When As2 Ba1 Pt1(001) surface in Cmcm, orthorhombic (terminated by As2 Ba1 Pt1 over As2 Ba1 Pt1) is calculated with r²SCAN, the E_surf is 0.63 J/m².

We ran r²SCAN+rVV10 on Cr1 Mn4 Te8 in C2/m, monoclinic and found that its shear modulus is 23.3 GPa, its tensile modulus is 59.5 GPa, its Poisson ratio (ν) is 0.28, its density is 6.44 g/cm³, its bulk modulus −V(∂P/∂V) is 43.7 GPa and its universal anisotropy factor AU is 0.41.

When Fe1 K1 Se2 in C2/c, monoclinic is calculated with r²SCAN, the mean Fe spin moment together with the spin it induces in its surroundings is 4.09 μ_B.

When Pt9Sn2Sb in P4/mmm is calculated with r²SCAN, the ωp is 2.58 eV, the Fermi velocity vF (rms) is 3.89 ×10⁵ m/s, the product of electrical resistivity ρ and carrier mean free path λ is 30.6 ×10⁻¹⁶ Ω m², the lowest Drude plasma frequency is 2.12 eV, the highest plasma frequency ωp in any direction is 2.78 eV and the ρ × λ (best axis) is 27.0 ×10⁻¹⁶ Ω m².

When Br4 Cd1 Hg1 in P4̄m2, tetragonal is calculated with r²SCAN+rVV10, the CBM effective mass is 0.33 m₀.

We ran GGA-PBEsol on a slab model of the (100) surface of Al2 Ti1 V1 (film thickness ca. 8 Å, Miller indices {110} in the underlying tetragonal lattice, Ga substitution at the outermost Al positions) and found that its work function φ is 4.19 eV.

When Cl2 Rb1 in I4/mmm, tetragonal is calculated with GGA-PBEsol, the static k value is 9.0.

When Ac2 As1 H2 I1 in P3̄m1, trigonal is calculated with r²SCAN, the atomic volume is 24.8 Å³ per atom.

We ran r²SCAN+U on Ba3 Hf2 O9 V1 in C2/m, monoclinic and found that its occupation n_2p per O atom is 5.1 and its occupied O 2p band centre relative to the VBM is -3.00 eV.

When O4 V1 W1 in Cmmm, orthorhombic is calculated with r²SCAN+U, the bulk modulus −V(∂P/∂V) is 238 GPa.

When holes in monoclinic HfO2 in P21/c is calculated with HSE06 + SOC, the highest power factor normalised by the relaxation time at room temperature is 15 ×10¹⁰ W/(m K² s), the highest power factor normalised by the relaxation time at 600 K is 29 ×10¹⁰ W/(m K² s) and the highest power factor normalised by the relaxation time at 900 K is 41 ×10¹⁰ W/(m K² s).

We ran r²SCAN on Ag4 Ga2 In2 Mg3 in P3̄m1, trigonal and found that its second-order elastic constant C11 is 103 GPa, its second-order elastic constant C12 is 57.4 GPa, its second-order elastic constant C13 is 46.1 GPa, its second-order elastic constant C33 is 78.8 GPa, its second-order elastic constant C44 is 11.0 GPa and its second-order elastic constant C14 is 0.9 GPa.

We ran r²SCAN on the (10-11) surface of TiBi in P63/mmc (ending in half a plane of Ti over Bi) and found that its directionally averaged tensile surface stress is -0.3 N/m.

When PbO (Pbcm) is measured, the static permittivity is 25.9 (β-PbO massicot, orthorhombic). We ran r²SCAN and r²SCAN+rVV10 on β-PbO in Pbcm, orthorhombic and found that its static k value is 75.2.

We ran r²SCAN on CsCl-type YCd(110) surface and found that its work function φ is 3.68 eV.

When Ge1 Mg1 O5 Si1 in C2/c, monoclinic is calculated with r²SCAN, the density is 4.00 g/cm³.

We ran r²SCAN+rVV10 with HSE06 band edges on hexagonal BaAgSb(0001) on top of rhombohedral ZnPtF₆(011̄2) and found that its Ev(BaAgSb) - Ev(ZnPtF₆) is 3.16 eV and its Ec(BaAgSb) - Ec(ZnPtF₆) is -0.751 eV.

We ran r²SCAN with HSE06 band edges on N_O in I6 Li2 O18 Pt1 in P3, trigonal (defect at 3d (0.53, 0.39, 0.32), referenced to the host's decomposition phases) and found that its defect formation energy ΔHD,q (q = +3, EF = EV) is 0.62 eV, its defect formation energy ΔHD,q (q = +2, EF = EV) is 1.62 eV, its defect formation energy ΔHD,q (q = +1, EF = EV) is 2.90 eV, its defect formation energy ΔHD,q (q = 0, EF = EV) is 4.42 eV and its defect formation energy ΔHD,q (q = -1, EF = EV) is 6.65 eV.

We ran r²SCAN on NaAlTa(PO4)3 in R3c and found that its atomic volume is 12.6 Å³ per atom.

We ran r²SCAN+rVV10 on Cl9 Cs3 Pb2 Sn1 in P3̄m1, trigonal and found that its CBM effective mass is 0.34 m₀.

In experiments on unstrained SrO (Fm-3m), the band gap is 5.8 eV. We ran GGA-PBEsol on rock-salt SrO in Fm-3m (-0.8% uniaxial strain along [111]) and found that its theoretical VBM–CBM gap is 3.13 eV.

We ran rVV10 on S4 Sn1 Te1 in C2/m, monoclinic and found that its formation enthalpy is -0.26 eV atom⁻¹.

When Au1 Ba2 F2 Te2 in P4̄m2, tetragonal is calculated with r²SCAN+rVV10, the ρλ figure of merit along the worst transport axis is 829 ×10⁻¹⁶ Ω m².

We ran r²SCAN on VFePt6 in P4/mmm and found that its imaginary part of the interband dielectric function at 0.5 eV is 59, its imaginary part of the interband dielectric function at 0.75 eV is 58, its imaginary part of the interband dielectric function at 1 eV is 56, its imaginary part of the interband dielectric function at 1.25 eV is 46, its imaginary part of the interband dielectric function at 1.5 eV is 53 and its imaginary part of the interband dielectric function at 2 eV is 39.

We ran r²SCAN + SOC on holes in Ti2NiRuSb2 in I-42d (remark: The undoped crystal's own electrons and holes change the coefficient by 10 μV/K or more up to 10¹⁹ per cm³ at 600 K and up to 10²⁰ at 900 K, and the second set's often at heavier doping and lower temperature too. Those values, of which some even have their sign reversed, hang on the gap, and on giving electrons and holes the same relaxation time. HSE06 gives these bands a gap of 0.75 eV) and found that its 300 K Seebeck coefficient when doped to 1e+18 carriers per cubic centimeter is 497 μV/K, its 300 K Seebeck coefficient when doped to 1e+19 carriers per cubic centimeter is 305 μV/K, its 300 K Seebeck coefficient when doped to 1e+20 carriers per cubic centimeter is 152 μV/K and its 300 K Seebeck coefficient when doped to 1e+21 carriers per cubic centimeter is 82 μV/K.

When F8 Fe2 Zr1 in C2/m, monoclinic is calculated with r²SCAN+U, the Fe–F nearest-neighbor distance is 1.98 Å and the Zr–F nearest-neighbor distance is 2.01 Å.

We ran r²SCAN with HSE06 band edges on Mn at the Y position in C-type yttrium oxide (Wyck. 8a, frac. coords. 0 0 0, most defect-favoring growth limit) and found that its defect formation energy ΔHD,q (q = -1, EF = EV) is 4.33 eV and its defect formation energy ΔHD,q (q = -2, EF = EV) is 10.02 eV.

When Ag1 Sb4 Te7 in P3̄m1, trigonal is calculated with r²SCAN+rVV10, the R at λ = 450 nm is 70 %, the R at λ = 550 nm is 65 %, the R at λ = 633 nm is 64 % and the R at λ = 650 nm is 63 %.

We ran r²SCAN on B1 N1 Sn2 Ti4 in P3̄m1, trigonal and found that its absorption cross section per unit volume of a small sphere in water from 400 to 700 nm is 13 μm²/μm³ and its absorption cross section per unit volume of a small sphere in water from 700 to 1350 nm is 5.6 μm²/μm³.

When Cu2 Si3 Y3 in Cmcm, orthorhombic is calculated with r²SCAN, the electronic density of states at the Fermi level N(EF) is 0.57 per eV per atom.

When Co1 Mn3 Si4 in R3, rhombohedral is calculated with r²SCAN, the site magnetic moment (max.) is 2.10 μ_B, the saturation magnetization is 0.79 T, the spin polarization ratio at the Fermi energy (absolute value) is 58 % and the energy by which FM order is favored over the best competing order is 34 meV per magnetic atom.

We ran r²SCAN with HSE06 band edges on N on O's site in Sr2Bi2O2S3 in C2/m and found that its emission FWHM at room temperature for electron capture in charge state 0 is 0.45 eV.